Task: estimate the r²SCAN result for ScAcTeO6 (No. 149).
Answer: hull distance 0.0 meV per atom, cohesive energy of the solid 5.72 eV atom⁻¹, density ρ 6.20 g/cm3 and formation enthalpy with spin-orbit coupling -2.722 eV atom⁻¹

Task: estimate the r²SCAN result for Sr2GaTaO6 (strontium gallium tantalate) (No. 12).
Answer: hull distance 0.0 meV per atom, cohesive energy of the solid 6.19 eV atom⁻¹, density ρ 7.07 g/cm3 and formation enthalpy with spin-orbit coupling -3.050 eV atom⁻¹

Task: estimate the r²SCAN+rVV10 result for C28H10F10 (No. 2).
Answer: hull distance 416 meV per atom, cohesive energy of the solid 5.45 eV atom⁻¹ and density ρ 1.66 g/cm3

Task: estimate the r²SCAN+rVV10 result for TmDyH2Cl4 (No. 187) (remark: 4f levels left out).
Answer: hull distance 2 meV per atom and density ρ 5.21 g/cm3

Task: estimate the r²SCAN+U result for Cu3(PO4)2 (copper(II) orthophosphate) (No. 146).
Answer: hull distance 90 meV per atom and density ρ 4.09 g/cm3

Task: estimate the r²SCAN result for LaFr3F6 (No. 12).
Answer: hull distance 21 meV per atom, density ρ 5.70 g/cm3 and formation enthalpy with spin-orbit coupling -3.459 eV atom⁻¹

Task: estimate the r²SCAN result for GaNaOS (No. 26).
Answer: hull distance 0.0 meV per atom, cohesive energy of the solid 4.04 eV atom⁻¹ and density ρ 3.21 g/cm3

Q: What does r²SCAN+U give for SrCrAs2O8 (No. 12)?
A: The hull distance is 50 meV per atom and the density ρ is 4.36 g/cm3.

Q: What does r²SCAN+rVV10 give for (CH3NH3)2KRuBr6 (No. 164)?
A: The hull distance is 54 meV per atom, the cohesive energy of the solid is 3.43 eV atom⁻¹ and the density ρ is 3.22 g/cm3.

Q: What does r²SCAN+rVV10 give for ZnSrBr4 (No. 88)?
A: The hull distance is 13 meV per atom, the cohesive energy of the solid is 3.30 eV atom⁻¹ and the density ρ is 4.43 g/cm3.

Q: What does r²SCAN+rVV10 give for NbS4 (No. 15)?
A: The hull distance is 16 meV per atom, the cohesive energy of the solid is 4.58 eV atom⁻¹ and the density ρ is 3.27 g/cm3.
Experimentally, NbS4 (amorphous) has a density of 3.38 g/cm³ (mechanochemically prepared powder, gas pycnometry).

Q: What does r²SCAN give for FeTlC3O4N (No. 198)?
A: The hull distance is 450 meV per atom, the cohesive energy of the solid is 5.13 eV atom⁻¹, the density ρ is 3.58 g/cm3 and the formation enthalpy with spin-orbit coupling is -0.537 eV atom⁻¹.

Task: estimate the r²SCAN result for K2Zn(SO4)2·6H2O Tutton salt.
Answer: hull distance 0.0 meV per atom, cohesive energy of the solid 3.87 eV atom⁻¹ and density ρ 2.28 g/cm3
Measurements on it find a density of 2.2458 g/cm³ (293 K).

Task: estimate the r²SCAN result for Ag6BrF7 (No. 146).
Answer: hull distance 43 meV per atom, cohesive energy of the solid 2.86 eV atom⁻¹ and density ρ 6.42 g/cm3

Task: estimate the r²SCAN result for ZnMg6CaO8 (No. 123).
Answer: hull distance 88 meV per atom, cohesive energy of the solid 5.03 eV atom⁻¹ and density ρ 3.92 g/cm3

Q: What does r²SCAN+rVV10 give for ZnCaSrSbAs (No. 36)?
A: The hull distance is 0.0 meV per atom, the cohesive energy of the solid is 3.45 eV atom⁻¹, the density ρ is 4.83 g/cm3 and the formation enthalpy with spin-orbit coupling is -1.106 eV atom⁻¹.

Task: estimate the r²SCAN result for Al2RhCoFe2Ti2 (No. 115).
Answer: hull distance 8 meV per atom, cohesive energy of the solid 5.10 eV atom⁻¹ and density ρ 7.03 g/cm3

Q: What does r²SCAN+U give for MoSrSiO5 (No. 15)?
A: The hull distance is 2 meV per atom and the density ρ is 4.72 g/cm3.

Task: estimate the r²SCAN+U result for VSb2F8 (No. 15).
Answer: hull distance 107 meV per atom, density ρ 3.75 g/cm3 and formation enthalpy with spin-orbit coupling -2.559 eV atom⁻¹

Task: estimate the r²SCAN+rVV10 result for C4H16As2N2O8 (No. 14).
Answer: hull distance 134 meV per atom, cohesive energy of the solid 4.03 eV atom⁻¹ and density ρ 2.29 g/cm3

Task: estimate the r²SCAN result for RuCuLi2F8 (No. 65).
Answer: hull distance 20 meV per atom, cohesive energy of the solid 4.07 eV atom⁻¹ and density ρ 4.14 g/cm3

Q: What does r²SCAN+U+rVV10 give for C6H20CoN2O12 (No. 2)?
A: The hull distance is 42 meV per atom and the density ρ is 1.87 g/cm3.

Task: estimate the r²SCAN+U+rVV10 result for MoAlBr7 (No. 7).
Answer: hull distance 109 meV per atom and density ρ 3.76 g/cm3

Q: What does r²SCAN+U give for Mn4MgSi8O22 (No. 2)?
A: The hull distance is 78 meV per atom and the density ρ is 3.30 g/cm3.

Task: estimate the r²SCAN+rVV10 result for C22H28Cd3N2O14P2 (No. 2).
Answer: hull distance 142 meV per atom, cohesive energy of the solid 4.77 eV atom⁻¹ and density ρ 2.48 g/cm3

Q: What does r²SCAN+rVV10 give for LaTlCs2Br6 (No. 14)?
A: The hull distance is 40 meV per atom, the cohesive energy of the solid is 3.63 eV atom⁻¹, the density ρ is 4.42 g/cm3 and the formation enthalpy with spin-orbit coupling is -1.908 eV atom⁻¹.

Q: What does r²SCAN+rVV10 give for Tl4CePu3Se8 (R-3m)?
A: The hull distance is 0.0 meV per atom, the cohesive energy of the solid is 4.35 eV atom⁻¹, the density ρ is 8.00 g/cm3 and the formation enthalpy with spin-orbit coupling is -1.392 eV atom⁻¹.

Task: estimate the r²SCAN result for RbPO3 (rubidium polyphosphate) (No. 63).
Answer: hull distance 67 meV per atom, cohesive energy of the solid 4.91 eV atom⁻¹ and density ρ 2.91 g/cm3

Q: What does r²SCAN give for Ta2Ca4O9 (No. 176)?
A: The hull distance is 34 meV per atom, the cohesive energy of the solid is 6.63 eV atom⁻¹, the density ρ is 5.32 g/cm3 and the formation enthalpy with spin-orbit coupling is -3.307 eV atom⁻¹.

Q: What does r²SCAN give for PtSrP2O7 (No. 74)?
A: The hull distance is 3 meV per atom, the cohesive energy of the solid is 5.43 eV atom⁻¹, the density ρ is 5.03 g/cm3 and the formation enthalpy with spin-orbit coupling is -2.325 eV atom⁻¹.

Task: estimate the r²SCAN+rVV10 result for Na2Cs3I3Br2 (No. 139).
Answer: hull distance 61 meV per atom, cohesive energy of the solid 2.93 eV atom⁻¹, density ρ 3.66 g/cm3 and formation enthalpy with spin-orbit coupling -1.732 eV atom⁻¹

Q: What does r²SCAN+U give for CrFeLi2O4 (No. 2)?
A: The hull distance is 12 meV per atom and the density ρ is 4.32 g/cm3.